First-principles data

| Formula | Space group | System | Theory | Result |
|---|---|---|---|---|
| bilayer with TeO2 on top of WSe2 | - | - | r²SCAN+rVV10 | interfacial binding energy (Eb) 16.28 meV Å⁻²; vertical distance between the layers 3.148 Å; interface dipole Δ -0.049 eV |
| Ir5Nb4Ta | P4/mmm | - | DFT (r2SCAN) | DOS at the Fermi level (SOC included) 0.76 per eV per atom; cohesive energy including spin-orbit coupling 7.09 eV/atom |
| FeCrYSi2 | I-4m2 | - | DFT (r2SCAN) | Si 3p orbital occupancy per atom 3.1; centroid of the occupied Si 3p PDOS (EF = 0) -3.29 eV |
| Ga2Ag2S3Te | C2 | - | EV93 | mean high-frequency relative permittivity 6.928; direction-averaged n(0) 2.632 |
| Y2MgZrO6 | P21/c | - | DFT (r2SCAN) | vibrational contribution to the free energy at 50 K 63 meV per atom; vibrational contribution to the free energy at 100 K 62 meV per atom; vibrational contribution to the free energy at 200 K 53 meV per atom; vibrational contribution to the free energy at 298 K 37 meV per atom; vibrational contribution to the free energy at 600 K -49 meV per atom; vibrational contribution to the free energy at 1000 K -220 meV per atom |
| NaBaPuCl6 | P-31c | - | r²SCAN+U | average Bader volume of Na 9.2 Å³; average Bader volume of Ba 28.8 Å³; average Bader volume of Pu 20.5 Å³; average Bader volume of Cl 37.3 Å³ |
| Fe3Ca2Si4 | Cmcm | double counting: fixed, bands: pbesol, kelvin: 600 | PBEsol+DMFT at 600 K with a fixed double counting | magnetic-ion share of the DMFT DOS at the gap edge where that share is smaller (0 if gapless or if a wide band sets the gap) 0.00 % |
| Pd13Fe3 | Amm2 | - | DFT (r2SCAN) | Fe 3d contribution to N(EF) in states per eV per Fe atom 0.61; Pd 4d contribution to N(EF) in states per eV per Pd atom 0.48 |